Simulation summary

crystal & space group & method & result \\
\hline
Sn3Ge & Fm-3m, no. 225 & SCAN+rVV10 & unit cell volume 387.4 Å³; number of atoms in the cell 16 \\
Ir (iridium) & P6_3/mmc, no. 194 & PBEsol & unit cell volume 56.45 Å³; number of atoms in the cell 4 \\
ScTiCu2 & P4/mmm & PBEsol & unit cell volume (4 atoms) 61.17 Å³ \\
Sn3Si & Imm2, no. 44 & PET-MAD-S 1.6 (machine-learned potential) & unit cell volume 499.3 Å³; number of formula units Z 4 \\
rock-salt SnSe & Fm-3m & PBEsol & unit cell volume (8 atoms) 210.8 Å³ \\
Cs2MgAsI & Ima2, no. 46 & LDA & unit cell volume (20 atoms) 796.7 Å³; volume per atom 39.84 Å³ \\
Rb3Ta(O2)4 (rubidium tetraperoxotantalate) & I-42m, no. 121 & r²SCAN & unit cell volume (24 atoms) 401.5 Å³; volume per atom 16.73 Å³ \\
La2ScAlO6 & Pm, no. 6 & PBEsol & unit cell volume 148.6 Å³; number of atoms in the cell 10 \\
ErB2C2 & P4/mbm, no. 127 & r²SCAN & unit cell volume (Z = 2) 99.10 Å³ \\
LuHOSe & P21/m & MACE-MPA-0+D3(BJ) (machine-learned potential) & unit cell volume 122.7 Å³; number of atoms in the cell 8 \\
Ba2Mg4Cu6Si3 & R-3m, no. 166 & r²SCAN & unit cell volume (hexagonal axes, 45 atoms) 859.5 Å³ \\
Li2Zr3N4 & P3m1 & r²SCAN & unit cell volume 100.4 Å³; number of atoms in the cell 9 \\